First-principles data

r²SCAN+rVV10 predicts that P-6m2 LiPd(0001) on P-3m1 TiTe2(0001) has a work of separation of 1.46 J m⁻², a shortest interatomic distance across the interface of 2.57 Å and a work function of LiPd minus that of TiTe₂ of -1.33 eV.

r²SCAN+rVV10 gives cubic Nb₃Ge(100) on orthorhombic CaAg(001) a work of separation of 2.14 J m⁻², a shortest interatomic distance across the interface of 2.64 Å and a work function of Nb₃Ge minus that of CaAg of 0.85 eV.

r²SCAN+rVV10 predicts that WC-type MoP(0001) on rhombohedral Bi₂Se₃(0001) (remark: this method failed a lab check: work of separation) has a work of separation of 2.90 J m⁻².

r²SCAN+rVV10 gives tetragonal AgAlS₂(103) on orthorhombic GeS(001) a work of separation of 0.49 J m⁻², a shortest interatomic distance across the interface of 2.24 Å and an interface dipole of 0.94 eV.

r²SCAN+rVV10 gives Pb(001) bonded to Ti-terminated Ti₂AlN(0001) a work of separation of 2.64 J m⁻², an adhesion work (no more than twice the surface energy of the metal) of 0.933 J m⁻², a contact angle θ of 0 ° and a vertical distance across the interface of 2.43 Å.

r²SCAN+rVV10 predicts that MAX-phase Ti₂AlN(10-10) on orthorhombic PtGe₂(101) has a work of separation of 2.12 J m⁻², a shortest interatomic distance across the interface of 2.53 Å and a work function of Ti₂AlN minus that of PtGe₂ of -0.71 eV.

r²SCAN+rVV10 predicts that W(110) bonded to V-terminated V₃Si(001) has a work of separation of 4.82 J m⁻², an adhesion work (no more than twice the surface energy of the metal) of 4.82 J m⁻², a contact angle θ of 77 ° and a vertical distance across the interface of 1.76 Å.

r²SCAN+rVV10 predicts that monoclinic LaNbO₄(22-1) on rhombohedral RbYS₂(0001) has a work of separation of 0.213 J m⁻², a shortest interatomic distance across the interface of 2.93 Å and an interface dipole of 0.977 eV.

r²SCAN+rVV10 predicts that Ag(001) bonded to N-terminated tungsten carbide-type TaN(0001) has a work of separation of 1.88 J m⁻², an adhesion work (no more than twice the surface energy of the metal) of 1.88 J m⁻², a contact angle θ of 63 ° and a vertical distance across the interface of 2.00 Å.

r²SCAN+rVV10 gives tetragonal WSi₂(110) on cubic LaZn(111) a work of separation of 2.82 J m⁻², a shortest interatomic distance across the interface of 2.43 Å and a work function of WSi₂ minus that of LaZn of 1.08 eV.

r²SCAN+rVV10 gives trigonal PtSe₂(0001) on hexagonal ScB₂(10-11) a work of separation of 1.07 J m⁻², a shortest interatomic distance across the interface of 2.10 Å and a work function of PtSe₂ minus that of ScB₂ of 1.14 eV.

r²SCAN+rVV10 predicts that R-3m Ba3V2O8(01-12) on Aem2 Bi2TeO5(100) has a work of separation of 0.48 J m⁻², a shortest interatomic distance across the interface of 2.51 Å and an interface dipole of -0.20 eV.

r²SCAN+rVV10 gives rhombohedral BaSnF₆(10-10) on tetragonal WO₃(001) a work of separation of 0.399 J m⁻², a shortest interatomic distance across the interface of 2.31 Å and an interface dipole of -0.640 eV.

r²SCAN+rVV10 gives orthorhombic Ru₅Si₃(010) on tetragonal Si₃Ge(112) [diamond structure (110)] (remark: this method failed a lab check: work of separation) a work of separation of 3.83 J m⁻².

r²SCAN+rVV10 predicts that Pt(111) bonded to BiOCl(001) (remark: this method failed a lab check: a work of adhesion's change between two substrates) has a work of separation of 0.490 J m⁻², an adhesion work (no more than twice the surface energy of the metal) of 0.487 J m⁻² and a contact angle θ of 140 °.

r²SCAN+rVV10 predicts that monoclinic Ga₄GeO₈(20-1) on trigonal CaCd₂Sb₂(0001) has a work of separation of 0.47 J m⁻², a shortest interatomic distance across the interface of 2.31 Å and an interface dipole of 1.16 eV.